tetragonal WSi2 (space group I4/mmm) by PBEsol with the coupling to phonons, with spin-orbit coupling => Sommerfeld coefficient γ, with spin-orbit coupling 0.57 mJ/(mol K²)